Calculated properties

We ran r²SCAN on a-Hf0.8Al0.2O1.9/Si (remark: a learned potential made the glass; this method failed its lab check) and found that its insulator density is 7.823 g/cm³ and its insulator's optical permittivity is 3.777.